DFT results

DFT-PBE predicts that rhombohedral ordered In0.5Al0.5Sb (R3m) has a calculated band gap Eg of 0.18 eV.
DFT (LDA) gives rhombohedral Li3AlICl5 (R3) an absorption length at 30.4 nm (TDDFT) of 447.4 nm, an absorption length at 58.4 nm (TDDFT) of 17.4 nm, a R(30.4 nm) from TDDFT of 0.16 %, a R(58.4 nm) from TDDFT of 4.8 % and a 1/e absorption depth at 30.4 nm normalised to that at 58.4 nm of 25.7.
DFT (r2SCAN) predicts that ThIr3Si2 (Imma) has a net magnetization of 0.05 Bohr magnetons per atom.
r²SCAN+rVV10 gives CaCl2 (Fm-3m) a minimum optical vibrational frequency of 166 1/cm and a negative-permittivity bandwidth in the 30–330 cm⁻¹ range of 119 1/cm.